{"compound": "orthorhombic SiS2", "space_group": "Ibam", "method": "r2SCAN+rVV10", "stiffness coefficient c44 [GPa]": 5.8, "stiffness coefficient c55 [GPa]": 1.0, "stiffness coefficient c66 [GPa]": 10.8}
{"compound": "Ag5La4Ba", "space_group": "P4/mmm", "method": "r²SCAN", "stiffness coefficient c11 [GPa]": 64.0, "stiffness coefficient c12 [GPa]": 39.5, "stiffness coefficient c13 [GPa]": 38.1, "stiffness coefficient c33 [GPa]": 67.7, "stiffness coefficient c44 [GPa]": 18.6, "stiffness coefficient c66 [GPa]": 21.7}
{"compound": "TiSrTeO6", "space_group": "P-31c", "method": "r²SCAN", "stiffness coefficient c11 [GPa]": 231, "stiffness coefficient c12 [GPa]": 114, "stiffness coefficient c13 [GPa]": 54.8, "stiffness coefficient c33 [GPa]": 111, "stiffness coefficient c44 [GPa]": 41.5, "stiffness coefficient c15 [GPa]": 18.3}
{"compound": "PdIrRhNi", "space_group": "P4mm", "method": "r²SCAN", "stiffness coefficient c11 [GPa]": 439, "stiffness coefficient c12 [GPa]": 135, "stiffness coefficient c13 [GPa]": 185, "stiffness coefficient c33 [GPa]": 320, "stiffness coefficient c44 [GPa]": 148, "stiffness coefficient c66 [GPa]": 109}
{"compound": "β-silver bismuth diselenide", "method": "r²SCAN", "stiffness coefficient c11 [GPa]": 98.0, "stiffness coefficient c12 [GPa]": 47.4, "stiffness coefficient c13 [GPa]": 47.4, "stiffness coefficient c33 [GPa]": 75.7, "stiffness coefficient c44 [GPa]": 17.2, "stiffness coefficient c14 [GPa]": 3.1}
{"compound": "magnesium gallium selenide (MgGa2Se4)", "space_group": "I-4", "method": "r2SCAN+rVV10 and r2SCAN", "stiffness coefficient c16 [GPa]": 1.7}
{"compound": "PdCaBaO3", "space_group": "C2/m", "method": "r²SCAN", "stiffness coefficient c11 [GPa]": 219, "stiffness coefficient c12 [GPa]": 68.3, "stiffness coefficient c13 [GPa]": 62.6, "stiffness coefficient c22 [GPa]": 257, "stiffness coefficient c23 [GPa]": 59.3, "stiffness coefficient c33 [GPa]": 140}
{"compound": "La6Sb5P", "space_group": "C2/m", "method": "r2SCAN+rVV10", "stiffness coefficient c11 [GPa]": 104, "stiffness coefficient c12 [GPa]": 31.1, "stiffness coefficient c13 [GPa]": 44.0, "stiffness coefficient c22 [GPa]": 104, "stiffness coefficient c23 [GPa]": 44.0, "stiffness coefficient c33 [GPa]": 90.7}
{"compound": "C11H10AgN3O3", "space_group": "P2/c", "method": "r2SCAN+rVV10", "stiffness coefficient c46 [GPa]": 0.3}
{"compound": "ScNaP2S6", "space_group": "Fdd2", "method": "r²SCAN", "stiffness coefficient c44 [GPa]": 14.5, "stiffness coefficient c55 [GPa]": 5.0, "stiffness coefficient c66 [GPa]": 12.4}
{"compound": "LaCuSnS3", "space_group": "P21/m", "method": "r²SCAN", "stiffness coefficient c11 [GPa]": 91.8, "stiffness coefficient c12 [GPa]": 23.5, "stiffness coefficient c13 [GPa]": 28.6, "stiffness coefficient c22 [GPa]": 117, "stiffness coefficient c23 [GPa]": 33.9, "stiffness coefficient c33 [GPa]": 66.7}
{"compound": "PtMgBi2O6", "space_group": "P2_1/c", "method": "r²SCAN", "stiffness coefficient c44 [GPa]": 75.6, "stiffness coefficient c55 [GPa]": 67.0, "stiffness coefficient c66 [GPa]": 60.8, "stiffness coefficient c15 [GPa]": -11.7, "stiffness coefficient c25 [GPa]": -4.1, "stiffness coefficient c35 [GPa]": 3.6}